With PBE+U, we obtain for CrFe₃Mn₂O₈ [R3̄m] a maximum local spin moment of 4.500 Bohr magnetons.